First-principles data

When ordered In0.25Ga0.75N (R3m) (sheared by +2.25% between the [1-100] and [11-20] axes) is calculated with HSE06, the average distance from each atom to its closest neighbor is 1.958 angstrom, the min. In–1NN distance is 2.077 angstrom and the longest In bond length in the first coordination shell is 2.162 angstrom.
When Bi1 Ge1 I6 Tl1 (P312) (keeping the CsGeBiI6 lattice) is calculated with HSE06, the average distance from each atom to its closest neighbor is 3.141 angstrom and the mean distance between the thallium site and the 6 closest atoms is 3.851 angstrom.
We ran PBEsol on In1 S1 Ti2(11-20) surface (R3m) (8.4 Å slab) and found that its average distance from each atom to its closest neighbor is 2.428 angstrom, its film thickness measured between the outermost atomic centers is 7.481 angstrom and its minimum atomic pair distance r_min is 2.276 angstrom.
When Ba1 Ni3(11-20) surface (P63/mmc) (10.2 Å slab) is calculated with r2SCAN, the average distance from each atom to its closest neighbor is 2.459 angstrom, the film thickness measured between the outermost atomic centers is 9.038 angstrom and the minimum atomic pair distance r_min is 2.301 angstrom.